{"formula": "CoMo3Zr2", "sg": "R-3m", "xc": "r²SCAN", "magnon bandwidth [meV]": 171}
{"formula": "RhMoV2", "sg": "P4/mmm", "xc": "r²SCAN", "magnon bandwidth [meV]": 192}